First-principles data

DFT (r2SCAN) run on Sc2SnTe [I-42d, #122] finished: volume of the conventional unit cell (Z = 4) = 573.4 Å³, volume per atom = 35.84 Å³
GFN1-xTB (tight binding) run on InAl4NAs4 [R3m, #160] finished: volume of the conventional unit cell (hexagonal axes) = 605.2 Å³, number of atoms in the cell = 30, volume per atom = 20.17 Å³